- triclinic PdAuAl in P1̄: r²SCAN maximum ρλ over the transport axes 15.7 ×10⁻¹⁶ Ω m²
- monoclinic YGeCl₅ in C2/c: r2SCAN+rVV10 energy above the convex hull 101 meV per atom, energy of cohesion 4.00 eV atom⁻¹, calculated density 2.86 g cm⁻³
- monoclinic Zn₂GaAl in C2/m, under 4 GPa: HSE frequency of the lowest Γ-point optical mode (negative values denote imaginary frequencies) 78.48 cm-1
- orthorhombic La₃Cu in Pnma: r²SCAN saturation magnetic polarisation Js 0.051 T, spin polarisation at the Fermi level 8 %
- orthorhombic Ca₃LaSn₂ in Pmc2₁: r²SCAN theoretical fundamental gap including spin–orbit effects 0.00 eV
- hexagonal Na₆SbP in P6̄m2: r2SCAN+rVV10 valence-band separation Ev1 − Ev2 0.00 eV
- tetragonal LaSnS in P4/nmm: r2SCAN+rVV10 dNN(Sn–Sn) 2.91 angstrom, first-neighbor distance r(La–S) 2.93 angstrom
- CuPd2O5 in C2/c: r²SCAN m*_DOS (electrons) 1.6 mₑ, 300 K effective density of conduction-band states NC 5.2e+19 cm⁻³, energy separation to the next conduction band of the same spin 0.04 eV, mh* 3.0 mₑ, DOS effective mass m*_DOS (holes) 3.9 mₑ, NV (300 K) 2e+20 cm⁻³
- monoclinic NaBaMnCl₆ in C2: r2SCAN+U+rVV10 NV (300 K) 6.7e+20 cm⁻³, energy separation to the next valence band of the same spin 0.41 eV, energy separation between the spin-up and spin-down valence-band maxima 0.51 eV
- tetragonal KCd₂GaO₄ in I4̄2m: r²SCAN zz component of the Ga electric-field-gradient tensor in its principal axis system 0.70 ×10²¹ V/m², ηQ(Ga) 0.00, abs(CQ) for Ga 2.89 MHz, highest zero-field quadrupole resonance frequency of the Ga nuclei 1.44 MHz, zz component of the O electric-field-gradient tensor in its principal axis system -7.18 ×10²¹ V/m², ηQ(O) 0.10
- Ca2CdTeO6 in P21/c: r²SCAN largest phonon frequency in the Brillouin zone 728 cm-1, frequency of the highest longitudinal optical (LO) mode at the Γ point 728 cm-1, ⟨ωph⟩ 335 cm-1, Debye temperature θD from the average phonon frequency 642 K, max. phononic bandgap width 37 cm-1, zero-point energy 62.3 meV per atom
- orthorhombic CsBaBi(0 0 1) in Pnma: r2SCAN+rVV10 surface energy σ 0.41 J m⁻²
- cubic Zn₂Si in Fm3̄m, under biaxial strain of +2% in the (001) plane: LDA V/N 16.0 Å^3/atom
- amorphous Ta2O5, interstitial C, mean over sites: HSE (remark: this method missed its lab check; a learned potential made the glass; only 2 of 6 sites gave a value) vertical charge transition level above the VBM, charge +3 to +2 3.87 eV, E_CBM − ε_vert(+3→+2) 0.98 eV, vertical charge transition level above the VBM, charge 0 to -1 4.84 eV, E_CBM − ε_vert(0→-1) 0.01 eV
- orthorhombic Ca₂TiO₄ in Pnma, vanadium replacing titanium: r2SCAN with HSE06 band edges ZPL energy for hole capture by the 0 charge state 3.75 eV, dFC (hole capture, initial charge state 0) 1.12 eV, mean energy of the phonons coupled to hole capture by a centre of charge 0 79 meV, lower-bound estimate of the Huang–Rhys parameter S for hole trapping in charge state 0 14.1, crossing-point barrier for nonradiative multiphonon hole capture by the center in charge state 0 1.54 eV, emission maximum assuming radiative hole capture by a center of charge 0 2.63 eV
- Os on SiGe(001): r2SCAN with HSE06 band edges Schottky barrier height for electrons 0.634 eV, Schottky barrier height for holes 0.400 eV
- tetragonal HfNb₉ in P4/mmm: MACE-MPA-0 (machine-learned potential) (remark: without LO-TO splitting) highest-frequency Γ mode without LO–TO splitting 209 cm-1
- monoclinic Mg₂Au₄Sn in C2/m: r²SCAN 450 nm reflectance 77 %, 550 nm reflectance 78 %, 633 nm reflectance 78 %, 650 nm reflectance 78 %
- monoclinic Zr₅Co₄ in C2/m: r²SCAN log-log slope of magnetic moment versus volume 29.2, inverse volume compressibility 127 GPa
- orthorhombic Ga2Se3 in Imm2, at 600 K: r2SCAN+rVV10 50% thermal conductivity accumulation frequency at 100 nm grain size 54 cm-1, 90% thermal conductivity accumulation frequency at 100 nm grain size 102 cm-1
- monoclinic W₂Ni₇Pd in C2/m: r²SCAN net spin moment 0.00 μB per atom
- orthorhombic Sc₄As₃S in Cmmm: HISS electronic DOS in a window of about ±0.2 eV centered on the Fermi energy 0.182 states/eV per atom
- Ni7PdSi8 in P-1: r²SCAN mean atoms-in-molecules (AIM) charge on Ni -0.47 e, mean atoms-in-molecules (AIM) charge on Pd -0.88 e, mean atoms-in-molecules (AIM) charge on Si 0.52 e
- Ag2Al2TeSe3 in C2, holes: r2SCAN with spin–orbit coupling (PF/τ)_max (300 K, abs(S) ≥ 100 μV/K) 15 ×10¹⁰ W/(m K² s)
- monoclinic Hf₅TaC₄ in C2/m: r²SCAN CIE L* 73, a* value 0.00, CIE 1976 b* coordinate 8, CIELAB chroma 8
- trigonal In₆N₃PAs₂ in P31m: GGA-PBEsol V/N 20.9 Å^3/atom
- monoclinic KNbSBr₄ in C2: HSE06+D3 V/N 28.9 Å^3/atom
- tetragonal MnGaSn in I4/mmm: r²SCAN K0 67 GPa
- cubic AcAs in Fm3̄m: r2SCAN+rVV10 G-modulus 42 GPa, Young's modulus E 104 GPa
- monoclinic Au₈Zn₂Al in C2/m: r²SCAN ⟨ε2^inter⟩ (800–2500 nm) 43
- trigonal BaMg₂Sb₂ in P3̄m1, interstitial hydrogen atom: HSE (+1/-1) defect level above the top of the valence band 0.49 eV, (+1/-1) defect level below the bottom of the conduction band 0.87 eV
- cubic ScIr₂Ga in Fm3̄m: GGA-PBEsol frequency of the lowest Γ-point optical mode (negative values denote imaginary frequencies) 155.7 cm-1